DFT results

- Cl6InTl (C2), -2.4% biaxial strain in the (001) plane: PET-OMat-S+D3(BJ) (machine-learned potential) mean atomic volume 26.6 Å^3/atom